DFT results

When C19H25NO8 (space group P1) is calculated with r²SCAN+SOC, the valence spin splitting is 0.00 meV and the conduction spin splitting is 0.00 meV.